Computed values

formula	space group	theory	bulk elastic modulus [GPa]
tetragonal Cs2RbIn6	P4/mmm, tetragonal	DFT (r2SCAN)	16